Calculated properties

compound & space group & theory & result \\
\hline
YCdPb & P63mc & r²SCAN & unit cell volume 156.7 Å³; number of atoms in the cell 6 \\
Sr2CdS3 & P-3m1 & r²SCAN+rVV10 & volume of the unit cell 147.4 Å³; number of formula units Z 1; volume per atom 24.56 Å³ \\
InTi3N2 & P63/mmc & r²SCAN & unit cell volume 152.0 Å³; number of atoms in the cell 12 \\
Ti2CrAl & P4/mmm & r²SCAN & unit-cell volume 60.44 Å³; number of formula units Z 1 \\
CsBe4Sb3 & P4/mmm & MACE-MPA-0 (machine-learned potential) & volume of the conventional unit cell 187.2 Å³; number of atoms in the cell 8; volume per atom 23.40 Å³ \\
ordered YSe0.5S0.5 & R3m & r²SCAN & unit cell volume (hexagonal axes) 272.8 Å³; number of atoms in the cell 12 \\
Ta2VN3 & Cm & GGA-PBEsol & cell volume 119.4 Å³; number of formula units Z 2; volume per atom 9.952 Å³ \\
IrCo4 & C2/m & PET-OMat-S (machine-learned potential) & unit cell volume (Z = 2) 117.2 Å³ \\
ScHf3Al8 & R3m & r²SCAN & cell volume V (hexagonal axes) 622.1 Å³; number of formula units Z 3 \\
MgTi4Zn5 & P4/mmm & r²SCAN & unit cell volume (10 atoms) 156.5 Å³ \\
ZrNbSn2Sb2 & P4mm & HSE12 & unit cell volume (6 atoms) 134.7 Å³; volume per atom 22.46 Å³ \\
V6RhGa & Pm-3 & r²SCAN & conventional cell volume (8 atoms) 107.3 Å³; volume per atom 13.41 Å³ \\
half-Heusler titanium nickel tin & F-43m & B3LYP & volume of the unit cell 211.1 Å³; number of atoms in the cell 12 \\
CsBa2La4Al3Ti2Ta2O22 & Cmcm & r²SCAN & conventional cell volume 1901 Å³; number of atoms in the cell 144 \\
Cu4SnSiTe6 & Cm & GGA-PBEsol & unit cell volume 645.3 Å³; number of atoms in the cell 24; volume per atom 26.89 Å³ \\
RuCuAl2 & Cmmm & GGA-PBEsol & cell volume V 417.3 Å³; number of atoms in the cell 32; volume per atom 13.04 Å³ \\
CdHgZn2S4 & I-4 & Stillinger-Weber (force field) & conventional cell volume 356.5 Å³; number of formula units Z 2; volume per atom 22.28 Å³ \\
CaZn2Al2 & I4/mmm & r²SCAN & unit-cell volume (Z = 2) 189.9 Å³ \\
H2HgNCl & Pmma & MACE-MPA-0+D3(BJ) (machine-learned potential) & volume of the conventional unit cell 156.6 Å³; number of atoms in the cell 10 \\
B2 CoFe & Pm-3m & EAM (force field) & unit cell volume 22.75 Å³; number of atoms in the cell 2 \\
ScRh2CuB & P4/mmm & GGA-PBEsol & volume of the unit cell (5 atoms) 66.08 Å³ \\
MgTe & Pnma & rev-vdW-DF2 & cell volume (8 atoms) 268.2 Å³ \\
Cd2SSe & P-6m2 & GGA-PBEsol & volume of the unit cell 85.55 Å³; number of formula units Z 1; volume per atom 21.39 Å³ \\
Fe7Al & Fm-3m & optB86b-vdW & conventional cell volume 369.4 Å³; number of atoms in the cell 32 \\